First-principles data

We ran DFT (r2SCAN) on rhombohedral Ag3MoO3F3 (space group R3) and found that its bulk modulus K is 62 GPa.